NaAlPo2 in I4/mcm by HSE06 -> calculated band gap 1.44 eV